DFT results

## monoclinic LiAmC₂O₆ in C2/c
r2SCAN results
electron mass (at 5° from c): 9.5 m_e
electron mass (at 5° from the normal to the bc plane): 36 m_e
electron mass (along b): 36 m_e

## tetragonal Hg₄BeSe₅ in I4̄, +1% biaxial strain in the (001) plane
HSE06 results
calculated smallest direct gap: 0.559 eV
energy relative to the unstrained cell: 0.934 meV/atom
mean in-plane stress, positive in tension: 0.565 GPa

## monoclinic Bi₂AuSb₂ in C2/m
r²SCAN+rVV10 results
states at the Fermi level per eV per atom of its element (Au 5d): 0.11
states at the Fermi level per eV per atom of its element (Bi 6s): 0.038
states at the Fermi level per eV per atom of its element (Bi 6p): 0.50
states at the Fermi level per eV per atom of its element (Sb 5s): 0.052
states at the Fermi level per eV per atom of its element (Sb 5p): 0.48

## trigonal Bi₄Mg₅Ba in P3̄m1, at 300 K
r²SCAN+rVV10 results
lattice thermal conductivity within one 100 nm grain (a): 0.97 W/(m K)
lattice thermal conductivity within one 100 nm grain (b): 0.97 W/(m K)
lattice thermal conductivity within one 100 nm grain (c): 0.81 W/(m K)

## orthorhombic TiZrCuSe₄ in Imma
r2SCAN results
formation energy: -1.20 eV/atom

## monoclinic SnZnAsP in Cc, free holes
r²SCAN + spin-orbit coupling results
remark: The undoped crystal's own electrons and holes change the coefficient by 10 μV/K or more up to 10¹⁸ per cm³ at 900 K, and the second set's often at heavier doping and lower temperature too. Those values hang on the gap, and on giving electrons and holes the same relaxation time. r2SCAN usually makes a gap too narrow. HSE06 gives these bands a gap of 1.14 eV
highest power factor over relaxation time (300 K): 10 ×10¹⁰ W/(m K² s)
highest power factor over relaxation time (600 K): 35 ×10¹⁰ W/(m K² s)
highest power factor over relaxation time (900 K): 67 ×10¹⁰ W/(m K² s)

## trigonal GeSi₅ in P3̄m1
AM05 results
calculated band gap: 0.33 eV

## orthorhombic Ga₃In₈Ag₂ in Cmmm
r2SCAN results
electrons per atom (filled shells, Ga 4s): 1.3
band centre from the Fermi level (filled shells, Ga 4s): -5.47 eV
electrons per atom (filled shells, Ga 4p): 2.0
band centre from the Fermi level (filled shells, Ga 4p): -3.83 eV

## tetragonal Al₃GaPt₄Y₂ in P4̄m2
r2SCAN results
field gradient Vzz (Y): 5.61 ×10²¹ V/m²
field gradient's asymmetry (Y): 0.15
field gradient Vzz (Ga): -1.19 ×10²¹ V/m²
field gradient's asymmetry (Ga): 0.00
quadrupole coupling size (Ga): 4.93 MHz
highest NQR line (Ga): 2.47 MHz

## orthorhombic Cd₂Au₂AgMgY₃ in Amm2
r2SCAN results
volume: 22.6 Å³/atom

## Ba2HfZrO6 in Fm-3m, at 300 K
r2SCAN results
frequency below which heat is carried (50%): 119 cm-1
frequency below which heat is carried (90%): 290 cm-1

## TaV2Co5 in I4/mmm
r²SCAN + spin-orbit coupling results
magnetic hardness parameter: 0.76
bound on the energy product: 183 kJ/m³
spin magnetisation: 0.96 T